Simulation summary

HSE06+D3 run on NbCu3Te2Se2 (Cmm2) finished: total magnetic moment per formula unit = 0.00 μB
r2SCAN run on HfYSi (I4/mmm) finished: total magnetic moment per formula unit = 1.11 μB
r2SCAN+D4 run on half-Heusler SnPtMn finished: total magnetic moment per formula unit = 3.9 μB
PBE run on AuKTe (Pmc2_1) finished: total magnetic moment per formula unit = 0.00 μB
r2SCAN+rVV10 run on K3SbO3 (R3m) finished: total magnetic moment per formula unit = 0.00 μB
r2SCAN run on Cu2Rh3Sr (P6/mmm) finished: total magnetic moment per formula unit = 0.00 μB
r2SCAN+U run on K3Fe2P3O12 (C2/c) finished: total magnetic moment per formula unit = 0.00 μB
LDA run on 2-MnP4 (P-1) finished: total magnetic moment per formula unit = 0.00 μB
r2SCAN run on NpCe2Ba3N6 (C2/m) finished: total magnetic moment per formula unit = 2.30 μB
r2SCAN+rVV10 run on kotulskite (PdTe) (P6_3/mmc) finished: total magnetic moment per formula unit = 0.00 μB
r2SCAN run on GeSi7O16 (P3_121) finished: total magnetic moment per formula unit = 0.00 μB
r2SCAN+U run on V2AlBaLiSi3O12 (P2_1) finished: total magnetic moment per formula unit = 0.00 μB